1. monoclinic hafnium oxide [P2₁/c], nitrogen at an interstitial site complexed with nitrogen at an interstitial site: HSE06 (remark: N_i–N_i(-6) can rearrange into a lower defect; N_i–N_i(-6) is lower with its parts further apart; the host may rearrange around N_i–N_i(-6); N_i–N_i(-6) may not be converged; N_i(-3) can rearrange into a lower defect; the host may rearrange around N_i(-3); N_i can rearrange into a lower defect) binding energy of the complex (n-type limit, E_F = E_c, energy released on pairing) -1.37 eV